Computed values

1. monoclinic ZnNb7S16 (P2/c, monoclinic): r2SCAN+rVV10 (remark: the magnetic order is undecided) net moment per formula unit 0.00 μB
2. ilmenite-type NiTiO3: PBEsol (remark: other calculations of this phase find no net moment) net moment per formula unit 2.0 μB
3. MnCuSe2 (P-4m2): SCAN+rVV10 net moment per formula unit 4.0 μB
4. cubic Sr6CeO8 (Fm-3m, cubic): r2SCAN net moment per formula unit 0.00 μB
5. triclinic NaTcCl4 (P-1, triclinic): r2SCAN+rVV10 net moment per formula unit 0.00 μB
6. hexagonal YHS (P6_3/mmc, hexagonal): r2SCANh net moment per formula unit 0.00 μB
7. cubic LiYZnAl (F-43m, cubic): r2SCAN net moment per formula unit 0.00 μB
8. trigonal Rb2Zr4O3N3 (P3m1, trigonal): r2SCAN net moment per formula unit 0.00 μB
9. Na2NiInF7 (Pnma): r2SCAN+U net moment per formula unit 0.00 μB
10. tetragonal CoZnTe2 (P-4m2, tetragonal): r2SCAN net moment per formula unit 0.00 μB
11. monoclinic V5Se4 (C2/m, monoclinic): r2SCAN net moment per formula unit 0.00 μB
12. tetragonal CsTiCl4 (P4/mmm, tetragonal): r2SCAN+U+rVV10 (remark: the magnetic order is undecided) net moment per formula unit 0.00 μB
13. trigonal NaVO2 (P3m1, trigonal): r2SCAN net moment per formula unit 0.00 μB
14. tetragonal ZnCr2O4 (I4_1/amd, tetragonal): PBEsol0 net moment per formula unit 0.00 μB
15. rhombohedral Ti2PtBN (R-3m, rhombohedral): r2SCAN net moment per formula unit 0.00 μB
16. monoclinic MnB4 (P2_1/c, monoclinic): vdW-DF2 net moment per formula unit 0.00 μB